With r2SCAN meta-GGA, we obtain for Zn3SeS2 (space group Cmc21) a magnetic moment of 0.00 μB/formula unit.